DFT results

[RPBE] HfNi2Si(0001) in P6_3/mmc: H adsorption energy (RPBE) = -0.951 eV, adsorption energy of CO calculated with the RPBE functional = -3.04 eV, E_ads(H) − E_ads(CO) (RPBE) = 2.09 eV
[RPBE] Cu2Ta3(001) in I4/mmm: H adsorption energy (RPBE) = -0.44 eV
[RPBE] TiHf8ScN12(001) in P2/m, slab: large: H adsorption energy (RPBE) = -0.42 eV, S adsorption energy (RPBE) = -0.66 eV, DFT-RPBE ΔΔE_ads(H − S) = 0.24 eV
[RPBE] W2N3 in Cm: H adsorption energy (RPBE) = -1.03 eV